Calculated properties

When trigonal EuMg2Sb2 (P-3m1) is calculated with r²SCAN, the binding energy per atom relative to free atoms is 3.06 eV atom⁻¹. We ran r²SCAN on orthorhombic CuAlTeSe (I212121) and found that its F_vib(50 K) is 31 meV per atom, its F_vib(100 K) is 26 meV per atom, its F_vib(200 K) is 5 meV per atom, its F_vib(298 K) is -27 meV per atom, its F_vib(600 K) is -168 meV per atom and its F_vib(1000 K) is -413 meV per atom. We ran r2SCAN+rVV10 on the 121Sb Mössbauer spectrum of Cs2NaAlSb2 (Ibam) and found that its isomeric shift of Sb referred to InSb is 0.94 mm/s, its electric quadrupole interaction parameter eQV_zz for antimony is 6.18 mm/s, its EFG V_zz (Sb) is -14.1 ×10²¹ V/m² and its asymmetry parameter of the electric field gradient at Sb is 0.32. When cubic Zr6Cu7Zn16 (Fm-3m) is calculated with r²SCAN, the perceptual lightness L* is 80, the a* is -3, the CIE b* is 7 and the colour coordinate C* (CIELAB) is 7. When Pnma BaI2(101) on F-43m CdS(110) is calculated with r2SCAN+rVV10, the interface separation energy is 0.42 J/m^2, the minimum distance across the interface d_min is 2.93 Å and the interfacial dipole is -0.70 eV. When KSnS4 (P21/c) is calculated with r2SCAN+rVV10, the distance to the convex hull is 0.0 meV per atom, the energy of cohesion is 3.48 eV atom⁻¹, the crystal density is 2.97 g/cm^3 and the DFT+SOC formation energy is -0.700 eV atom⁻¹. As measured, KSnS4 (P21/c) has a density of 2.95 g/cm³ (monoclinic, X-ray). We ran HSE on substitutional zinc on the gallium site (Zn_{Ga}) (site 2 of 2) in orthorhombic InGa4As2Sb3 (F222) (sublattice concentration 1/12) and found that its computed widest band gap in the vicinity of the Fermi level is 0.385 eV and its computed HOMO-LUMO gap is 0.000 eV. We ran r²SCAN on Y2Rh2Zn (Immm) and found that its bulk modulus is 113 GPa. When trigonal Bi4Sb2S3 (P-3m1) ((0001) plane strained biaxially by +2.25%) is calculated with r2SCAN+D3(BJ), the strain energy per atom is 8.462 meV per atom and the mean in-plane normal stress in the tension-positive convention is 2.087 GPa. When substitutional aluminum on the nickel site (Al_{Ni}) (site 1 of 2) in triclinic Zr2Ni2P3 (P-1) (sublattice concentration 1/8) is calculated with WC, the DOS within ~0.4 eV of E_F is 0.417 states/eV per atom. When the monoclinic Sr2SiS4 (011) surface (P21/m) (outermost layer SrS, subsurface S) is calculated with r²SCAN, the mean tensile surface stress (τ_11 + τ_22)/2 is 0.2 N/m. We ran r2SCAN+U on tetragonal Li2CdNpF8 (I-4) and found that its volume is 12.2 Å^3/atom. When orthorhombic Al2GeS4 (Cccm) is calculated with r2SCAN shifted to the HSE06 gap, the long-wavelength refractive index is 2.69, the ε_∞ is 7.24, the n at 589 nm is 2.93, the optical anisotropy Δn in the long-wavelength limit is 0.160, the birefringence value (Δn) at λ = 589 nm is 0.259 and the V-number is 8.3. We ran r²SCAN on Ba3Ag4In7 (C2/m) and found that its plasma frequency is 3.08 eV, its square root of the mean-square Fermi velocity is 4.22 ×10⁵ m/s, its ρ·λ is 24.8 ×10⁻¹⁶ Ω m², its lowest plasma frequency ω_p is 2.40 eV, its maximum plasma energy ħω_p is 3.45 eV and its resistivity–mean free path product along the best axis is 20.7 ×10⁻¹⁶ Ω m². We ran r2SCAN+rVV10 on tetragonal K4HgBr6 (P4/mnc) and found that its computed E_g (direct) is 2.61 eV and its computed electronic band gap E_g with SOC included is 2.43 eV. We ran r2SCAN+rVV10 on trigonal RbCdSnBr6 (P-31c) and found that its computed band gap is 0.35 eV. We ran r²SCAN on monoclinic MgIn2 (C2/m) and found that its Im ε_inter at ħω = 0.5 eV is 172, its Im ε_inter at ħω = 0.75 eV is 84, its Im ε_inter at ħω = 1 eV is 68, its Im ε_inter at ħω = 1.25 eV is 51, its Im ε_inter at ħω = 1.5 eV is 32 and its Im ε_inter at ħω = 2 eV is 13. When BaPb2Ti2O7 (R32) is calculated with r2SCAN with spin–orbit coupling, the band gap E_g including spin-orbit coupling (r2SCAN) is 3.53 eV. When tetragonal Ti8Nb (I4/mmm) is calculated with r²SCAN, the volume is 17.4 Å^3/atom. When tetragonal Y2MgAl (P4/mmm) is calculated with r²SCAN, the computed band gap is 0.00 eV. We ran r²SCAN on rhombohedral CdAl4P4Se (R3m) (T = 600 K) and found that its cutoff frequency for 50% of the phonon heat transport in 100 nm grains is 130 1/cm and its cutoff frequency for 90% of the phonon heat transport in 100 nm grains is 277 1/cm. When BaPbPCl (R3m) is calculated with r²SCAN, the ΔH_f is -1.41 eV atom⁻¹. We ran r²SCAN on tetragonal Nb6FeCu (I4/mmm) and found that its Bader partial charge averaged over Nb sites is 0.26 e, its Bader partial charge averaged over Fe sites is -0.70 e and its Bader partial charge averaged over Cu sites is -0.84 e. When NiMn5S8 (F-43m) is calculated with r²SCAN, the Im ε_inter at ħω = 3 eV is 9.1 and the Im ε_inter at ħω = 5 eV is 5.2. When orthorhombic AgGaTeSe (I212121) is calculated with HSE06 with spin–orbit coupling, the intrinsic thermopower at 600 K is -686 μV K⁻¹ and the intrinsic thermopower at 900 K is -466 μV K⁻¹. We ran rev-vdW-DF2 on half-Heusler ZrNiSn (F-43m) and found that its ΔH_f is -0.72 eV atom⁻¹. We ran r²SCAN on tetragonal CaGa2SiN4 (I-42m) and found that its average electron effective mass is 0.25 m_0. When hexagonal Ba3RuN3 (P63/m) is calculated with r²SCAN, the shear modulus is 25.7 GPa, the elastic modulus is 65.5 GPa, the Poisson ratio is 0.27, the crystal density is 5.66 g/cm^3, the bulk modulus −V(∂P/∂V) is 46.6 GPa and the Ranganathan–Ostoja-Starzewski anisotropy index is 0.16. When substitutional lithium on the magnesium site (Li_{Mg}) in orthorhombic Mg3Nb2O8 (Cmce) (atomic position 8e: 0.25, 0.13, 0.25) is calculated with r2SCAN with HSE06 band edges (remark: further charges may be stable), the N_unpaired (q = 0) is 1 and the N_unpaired (q = -1) is 0.00. When K2TlUCl6 (C2/m) is calculated with r2SCAN+U, the electron effective mass in a direction tilted 4 degrees from the c axis is 1.1 m_0, the m_e* along b is 1.1 m_0 and the effective mass of electrons at an angle of 4° to the normal of the (100) plane is 6.2 m_0. We ran r2SCAN+rVV10 on triclinic InPS4 (P-1) and found that its shear modulus is 11.9 GPa, its elastic modulus is 29.8 GPa, its Poisson ratio is 0.26, its crystal density is 3.27 g/cm^3, its bulk modulus −V(∂P/∂V) is 17.0 GPa and its Ranganathan–Ostoja-Starzewski anisotropy index is 2.0. As measured, InPS4 (tetragonal, I-4) has a density of 3.16 g/cm³. When calcite-type GaBO3 (R-3c) is calculated with MPB, on r2SCAN with the gap of HSE06, the shortest wavelength with anomalous dispersion in a waveguide is 511 nm.